Calculated properties

1. zincblende AlAs: r²SCAN+D3(BJ) unit cell volume (Z = 4) 181.1 Å³